Calculated properties

compound  symmetry  method  remark  result
MoReSe4  P-6m2  DFT (LDA)  -  volume of the conventional unit cell (6 atoms) 113.8 Å³; volume per atom 18.97 Å³
TiSiP₂  Pm  PET-OMAD-S (machine-learned potential)  -  cell volume V (Z = 1) 58.19 Å³
PtAs2  Pa-3  LAK  -  unit cell volume (12 atoms) 226.0 Å³; volume per atom 18.83 Å³
PdZr₂Se₂S₄  R-3m  r2SCAN+rVV10  -  conventional cell volume (hexagonal axes, Z = 3) 612.4 Å³
MgCuSn  P6₃mc  DFT-r2SCAN  -  volume of the unit cell (6 atoms) 116.5 Å³
Ba5Sn2O9  C2/m  DFT-r2SCAN  -  unit cell volume (64 atoms) 1094 Å³
AgInSe₂  C2/m  DFT-PBEsol  -  unit-cell volume 217.9 Å³; number of atoms in the cell 8
HfRh₃  Pm-3m  DFT-PBE  -  unit-cell volume 61.75 Å³; number of atoms in the cell 4
Cd₂SSe  R3m  DFT-r2SCAN  -  cell volume V (hexagonal axes) 324.2 Å³; number of atoms in the cell 12
PoO(TeO₃)  P2₁2₁2₁  r2SCAN+rVV10  -  conventional cell volume (24 atoms) 361.9 Å³
MgB₄O₇  Cc  r2SCAN+rVV10  -  unit cell volume (96 atoms) 894.7 Å³
In₃Ga₄AlS₈  P3m1  PBE+D3(BJ)  -  cell volume 369.5 Å³; number of formula units Z 1
AlSb  F-43m  DFT-r2SCAN  -  unit-cell volume (Z = 4) 236.5 Å³; volume per atom 29.56 Å³
Ta₂MoTe₆  Cm  r2SCAN+rVV10  -  unit cell volume 480.2 Å³; number of atoms in the cell 18
HgZnSeTe  P3m1  Stillinger-Weber (force field)  -  volume of the unit cell 112.9 Å³; number of formula units Z 1
Na(H₃PO₄)(HSO₄)  P2₁  r2SCAN+rVV10  -  volume of the conventional unit cell (Z = 2) 306.3 Å³; volume per atom 10.21 Å³
In  Im-3m  PET-OMat-S (machine-learned potential)  -  volume of the unit cell 55.31 Å³; number of atoms in the cell 2; volume per atom 27.66 Å³
Zr₃Be₄Se  P-6m2  DFT-r2SCAN  -  cell volume (8 atoms) 122.6 Å³
MgZnO₂  P3m1  rigid-ion Morse (force field)  -  cell volume V 47.38 Å³; number of atoms in the cell 4; volume per atom 11.84 Å³
SrCa3S4  P4/mmm  r2SCAN+D3(BJ)  -  unit cell volume 191.0 Å³; number of formula units Z 1; volume per atom 23.87 Å³
LiY₂Mg₂AlB₁₂  Pmm2  DFT-r2SCAN  -  volume of the unit cell (18 atoms) 178.7 Å³
Sr₃PtGa₂  Pnma  DFT-r2SCAN  -  cell volume 734.4 Å³; number of atoms in the cell 24
Hg2Cd  R3m  vdW-DF-cx  -  cell volume (hexagonal axes, 9 atoms) 205.7 Å³; volume per atom 22.86 Å³
half-Heusler YPtSb  -  LAK  -  unit cell volume 296.3 Å³; number of atoms in the cell 12
NaZnSn  P4/nmm  DFT-PBE  -  conventional cell volume 146.9 Å³; number of formula units Z 2; volume per atom 24.48 Å³
Fe4Pt  I4/m  DFT-r2SCAN  -  unit-cell volume (Z = 2) 126.5 Å³
Hf₆AlC₇  R-3m  DFT-PBEsol  -  volume of the unit cell (hexagonal axes, Z = 3) 502.6 Å³
FePtAuNi  Pmmm  EAM (force field)  not the ground state  unit-cell volume 53.42 Å³; number of formula units Z 1
HfCl  R-3m  DFT-r2SCAN  -  unit-cell volume (hexagonal axes) 271.6 Å³; number of atoms in the cell 12
Mg₄ZnTe₅  R3m  DFT-PBEsol  -  volume of the unit cell (hexagonal axes) 966.6 Å³; number of formula units Z 3; volume per atom 32.22 Å³
cubic K2SnCl6  Fm-3m  TPSS  -  volume of the conventional unit cell 1100 Å³; number of atoms in the cell 36
CuBiS₂  Pnma  DFT-r2SCAN  -  volume of the unit cell (Z = 4) 351.9 Å³